{"compound": "Pt2CuIn", "space_group": "P4/mmm", "method": "GGA-PBEsol", "cell volume V (4 atoms) [Å³]": 60.71}
{"compound": "intermetallic Ti3Ag2", "space_group": "I4/mmm", "method": "r2SCAN meta-GGA", "unit cell volume (10 atoms) [Å³]": 171.4, "volume per atom [Å³]": 17.14}
{"compound": "Hf2NaBO2", "space_group": "P-3m1", "method": "r2SCAN meta-GGA", "unit cell volume (Z = 1) [Å³]": 76.68}
{"compound": "Ba2NaO6Cl", "space_group": "Fm-3m", "method": "PBE+D3(BJ)", "volume of the unit cell (Z = 4) [Å³]": 526.3}
{"compound": "NaTaN2", "space_group": "R-3m", "method": "GGA-PBE", "unit-cell volume (hexagonal axes, Z = 3) [Å³]": 144.8, "volume per atom [Å³]": 12.07}
{"compound": "NbWS2Se2", "space_group": "P3m1", "method": "PBE+D3(BJ)", "cell volume V (6 atoms) [Å³]": 115.4}
{"compound": "TaNbSi (tantalum niobium silicide)", "space_group": "Fmmm", "method": "HSE06 hybrid DFT", "volume of the conventional unit cell [Å³]": 385.8, "number of formula units Z": 8}
{"compound": "MnIrO4 (manganese iridium oxide)", "space_group": "P2_1/c", "method": "r2SCAN+U", "unit-cell volume (12 atoms) [Å³]": 119.8, "volume per atom [Å³]": 9.980}